When TiCo4Cu (#216) is calculated with r2SCAN meta-GGA (remark: doubtful), the unit cell volume is 287.8 Å³ and the number of formula units Z is 4.

When SrCa3TeS3 (#38) is calculated with r2SCAN+D3(BJ)-ATM, the cell volume is 419.1 Å³ and the number of formula units Z is 2.

When GaAlP2 (#31) is calculated with r2SCAN+D4, the volume of the conventional unit cell is 161.7 Å³ and the number of formula units Z is 2.

We ran r2SCAN meta-GGA on Ti3RhC2 (#194) and found that its unit cell volume is 142.2 Å³ and its number of formula units Z is 2.

We ran B3PW91 on AgCd2InSe4 (#121) and found that its conventional cell volume is 461.5 Å³, its number of atoms in the cell is 16 and its volume per atom is 28.84 Å³.

We ran DFT (PBE) on ordered Hf0.5Ti0.5N (#123) and found that its conventional cell volume is 43.39 Å³ and its number of atoms in the cell is 4.

We ran r2SCAN meta-GGA on Li3Mo15Se19 (#11) and found that its unit cell volume is 1630 Å³ and its number of atoms in the cell is 74.

When M'-type LuTaO4 is calculated with DFT (PBEsol), the cell volume (12 atoms) is 141.6 Å³ and the volume per atom is 11.80 Å³.